Calculated properties

When WPt2Au (P4/mmm, #123) is calculated with r2SCAN, the wavelength (dip in reflectance) is 520 nm and the reflectance (dip in reflectance) is 56 %.

We ran r2SCAN on YRhIn (Pnma, #62) and found that its wavelength (dip in reflectance) is 630 nm and its reflectance (dip in reflectance) is 50 %.